At the r²SCAN level, TaWCo<sub>6</sub> in P-6m2 shows a volume of the conventional unit cell of 91.51 Å³ and a number of formula units Z of 1.